First-principles data

trigonal Li₃InAg₂At₆ [P31m]; HSE06; volume of the conventional unit cell: 494.4 Å³; number of atoms in the cell: 12
rhombohedral Nd₄HgS₂ [R-3m]; r2SCAN; volume of the conventional unit cell (hexagonal axes, Z = 3): 597.0 Å³
Fe15Ge [Cmmm]; r2SCAN; volume of the conventional unit cell (32 atoms): 377.9 Å³
Mn4Fe8AlB4 [P-4m2]; r2SCAN; volume of the conventional unit cell (Z = 1): 174.6 Å³
CaFe2As2 [Fmmm]; MACE-MPA-0 (machine-learned potential); volume of the conventional unit cell: 320.7 Å³; number of formula units Z: 4; volume per atom: 16.03 Å³
anti-ReO3 Cu₃N; MACE-MPA-0 (machine-learned potential); volume of the conventional unit cell (Z = 1): 55.56 Å³
Na2Ta2S5O [I4/mmm]; LDA; volume of the conventional unit cell: 390.0 Å³; number of formula units Z: 2; volume per atom: 19.50 Å³
Sc3AgO [I4/mcm]; r2SCAN; volume of the conventional unit cell (20 atoms): 337.6 Å³
monoclinic NaMn₂GaO₄ [Pc]; r2SCAN; volume of the conventional unit cell: 208.6 Å³; number of formula units Z: 2
monoclinic YMnTe₃ [P2₁/m]; r²SCAN+rVV10; volume of the conventional unit cell (10 atoms): 281.8 Å³; volume per atom: 28.18 Å³
cubic CaZrO₃ [Pm-3m]; PET-OMATPES (a learned potential that was trained on r²SCAN), at its own relaxed structure and not DFT's; volume of the conventional unit cell (Z = 1): 69.55 Å³
Cs3BiSe3 [P213]; HSEsol; volume of the conventional unit cell (Z = 4): 1176 Å³; volume per atom: 42.00 Å³
orthorhombic Co₂O(AsO₄) [Pnnm]; r²SCAN+U; volume of the conventional unit cell: 412.2 Å³; number of atoms in the cell: 32
MgTiTa2Mo2O12 [Cmmm]; r²SCAN+rVV10; volume of the conventional unit cell (36 atoms): 400.0 Å³
monoclinic Ca₄MgCdP₂As₂ [Cm]; PET-MAD-S 1.6 (machine-learned potential); volume of the conventional unit cell: 490.0 Å³; number of formula units Z: 2
tetragonal BaMgAsH [P4/nmm]; PBEsol; volume of the conventional unit cell: 179.1 Å³; number of formula units Z: 2